magnesium disulfate (P-1, #2)
functional: r2SCAN
average sound velocity vm: 3.22 km/s
maximum speed of sound in any direction: 6.85 km/s
speed of the slowest acoustic mode in its slowest direction: 2.02 km/s
polycrystalline acoustic impedance: 12.8 MRayl
Cahill's glass limit of the phonon thermal conductivity at 300 K: 0.97 W/m-K